First-principles data

formula & symmetry & method & result \\
\hline
Li4CS6O & P31m & GGA-PBE & unit cell volume 189.5 Å³; number of formula units Z 1 \\
half-Heusler MnNiSb & - & WC & unit cell volume 198.0 Å³; number of atoms in the cell 12 \\